formula & symmetry & functional & remark & result \\
\hline
CaN (calcium nitride) & No. 166 & r2SCAN & - & unit cell volume (hexagonal axes) 93.48 Å³; number of formula units Z 3; volume per atom 15.58 Å³ \\
Ni2NbSn & Fm-3m & optB88-vdW & - & unit cell volume 237.6 Å³; number of formula units Z 4 \\
PtCuAl$_2$ intermetallic & No. 67 & N12 & - & unit cell volume 219.0 Å³; number of formula units Z 4; volume per atom 13.69 Å³ \\
VAu & P4/mmm & optB86b-vdW & - & unit cell volume (Z = 1) 30.33 Å³ \\
Li$_2$SrTa$_2$O$_7$ (lithium strontium tantalum oxide) & No. 139 & r2SCAN & - & unit cell volume 285.2 Å³; number of formula units Z 2 \\
In$_3$GaS$_4$Te$_2$ & No. 8 & PET-OMAD-S (machine-learned potential) & - & unit cell volume 567.9 Å³; number of formula units Z 2 \\
ZrTiNi6 & Cmmm & SOGGA & - & unit cell volume 190.8 Å³; number of atoms in the cell 16; volume per atom 11.93 Å³ \\
B$_5$Al$_2$Sb$_7$ & No. 119 & PBEsol & - & unit cell volume 582.3 Å³; number of formula units Z 2 \\
TaVMn & Imma & HSE12 & doubtful: it relaxed to a cell whose proportions differ from the given one's by over 8% & unit cell volume 165.6 Å³; number of formula units Z 4 \\
RbCuCrF$_6$ (rubidium copper chromium fluoride) & No. 62 & r2SCAN+rVV10 & - & unit cell volume (Z = 4) 490.7 Å³ \\
IrSiS & No. 14 & r2SCAN & - & unit cell volume 191.3 Å³; number of formula units Z 4; volume per atom 15.94 Å³ \\
PbSi3C2Ge2 & R3m & GFN1-xTB (tight binding) & - & unit cell volume (hexagonal axes) 416.6 Å³; number of atoms in the cell 24 \\
Hf$_6$C (hafnium carbide) & No. 164 & r2SCAN & - & unit cell volume (Z = 1) 138.7 Å³ \\
YRu$_2$Cd$_3$ intermetallic & No. 191 & PET-OMat-S (machine-learned potential) & - & unit cell volume 123.1 Å³; number of atoms in the cell 6 \\
cubic Ba$_2$BiTaO$_6$ & - & PBEsol & - & unit cell volume (40 atoms) 630.3 Å³ \\
AuInTeSe & Pbam & PBEsol & - & unit cell volume 456.0 Å³; number of atoms in the cell 16 \\
TaNbMoFe intermetallic & No. 216 & r2SCAN & - & unit cell volume 248.6 Å³; number of formula units Z 4 \\
Li$_3$Ru$_6$Zn$_2$P$_6$ (lithium ruthenium zinc phosphide) & No. 107 & r2SCAN & - & unit cell volume 498.1 Å³; number of atoms in the cell 34 \\
Pb$_2$SnSe$_3$ (lead tin selenide) & No. 139 & PBE & - & unit cell volume (12 atoms) 350.1 Å³; volume per atom 29.17 Å³ \\
body-centered cubic Ag & - & GFN1-xTB (tight binding) & - & unit cell volume (2 atoms) 38.13 Å³; volume per atom 19.07 Å³ \\
Fe$_2$Co$_3$Al intermetallic & No. 65 & r2SCAN & - & unit cell volume (12 atoms) 137.2 Å³ \\
IrSbP & Pbca & r2SCAN & - & unit cell volume 443.0 Å³; number of formula units Z 8 \\
In$_3$AlGa$_2$As$_6$ (indium aluminum gallium arsenide) & No. 157 & LDA & - & unit cell volume 296.6 Å³; number of atoms in the cell 12 \\
InTaS$_2$ (indium tantalum sulfide) & No. 187 & r2SCAN & - & unit cell volume 83.68 Å³; number of atoms in the cell 4; volume per atom 20.92 Å³ \\
ScO$_2$ (scandium oxide) & No. 12 & r2SCAN & - & unit cell volume 126.8 Å³; number of formula units Z 4 \\
Eu$_6$Pt$_2$Au intermetallic & No. 162 & r2SCAN & - & unit cell volume (9 atoms) 314.9 Å³; volume per atom 34.99 Å³ \\
BaSrZnSi (barium strontium zinc silicide) & No. 160 & PBEsol & - & unit cell volume (hexagonal axes, Z = 3) 398.4 Å³ \\
In$_3$GaN$_4$ (indium gallium nitride) & No. 156 & PBEsol & - & unit cell volume 115.7 Å³; number of formula units Z 1 \\
β-FeP4 & C2/c & PBEsol & - & unit cell volume 567.5 Å³; number of formula units Z 8 \\
thiospinel CoRh2S4 & Fd-3m & r2SCAN & - & unit cell volume (Z = 8) 947.5 Å³ \\
SiGe$_2$ & No. 180 & PBEsol & - & unit cell volume (9 atoms) 156.3 Å³ \\
Pt$_2$AgZn$_3$ intermetallic & No. 123 & r2SCAN & - & unit cell volume 87.96 Å³; number of atoms in the cell 6; volume per atom 14.66 Å³ \\